Simulation summary

Ni2TaAl (Fm-3m) was studied in DFT-r2SCAN, where its net magnetic moment per formula unit equals 0.00 μB.
Within DFT-PBEsol, Cs2NaSmCl6 (Fm-3m, cubic) (remark: other calculations of this phase find no net moment) is found to have a net moment of 5.0 μB/formula unit.